At the HSE06 level, NH4BPO4F [P2_13] shows a computed bandgap energy of 7.8 eV.
According to HSE06+D3(BJ), NbTi2Te6 [C2/m] has a computed bandgap energy of 0.0 eV.
According to r²SCAN, LiGdMg2 [I4/mmm] (at the lattice parameters of Mg2GdAg) has a computed bandgap energy of 0.0 eV.
According to r²SCAN+D3(BJ), GeSe2 [P2_1/c] (at the lattice parameters of SiSe2) has a computed bandgap energy of 1.5 eV. Experimentally, unstrained GeSe2 (amorphous) has an optical gap of 2.18 eV (298 K, Tauc gap).